First-principles data

intermetallic Co2PtNi9 (P4/mmm, tetragonal)
functional: SCAN
cell volume V (12 atoms): 130.4 Å³

intermetallic Pt7Ni4 (P-1, triclinic)
functional: PBEsol
volume of the unit cell (Z = 1): 149.0 Å³

thulium titanium oxide Tm2TiO5 (C2/c, monoclinic)
functional: HSE06
volume of the conventional unit cell (64 atoms): 887.0 Å³

Zr3GeO8 (I-42m, tetragonal)
functional: PBE
unit cell volume: 268.9 Å³
number of formula units Z: 2

lithium hafnium oxide Li2HfO3 (Cmmm, orthorhombic)
functional: r2SCAN
cell volume V: 126.7 Å³
number of formula units Z: 2

indium aluminum bismuth antimonide In2Al3BiSb4 (R3m, rhombohedral)
functional: HSE06+D3
volume of the conventional unit cell (hexagonal axes, 30 atoms): 920.1 Å³

rubidium scandium sulfide RbScS2 (P63/mmc, hexagonal)
functional: HSE06
volume of the unit cell (Z = 2): 194.2 Å³
volume per atom: 24.27 Å³

InGa3O6 (Cm)
functional: GFN1-xTB (tight binding)
conventional cell volume: 237.1 Å³
number of atoms in the cell: 20

Ge2As2Te5 (P-3m1, trigonal)
functional: r2SCAN+rVV10
cell volume V (9 atoms): 249.3 Å³
volume per atom: 27.70 Å³

lithium oxide LiO (P-6m2, hexagonal)
functional: PBEsol
unit cell volume (4 atoms): 32.77 Å³

indium gallium aluminum phosphide InGa2Al2P5 (I-4m2, tetragonal)
functional: r2SCAN+D3(BJ)-ATM+SOC
unit-cell volume: 423.7 Å³
number of formula units Z: 2

scandium indium oxide ScIn3O6 (R3, rhombohedral)
functional: LDA
volume of the conventional unit cell (hexagonal axes): 367.9 Å³
number of formula units Z: 3
volume per atom: 12.26 Å³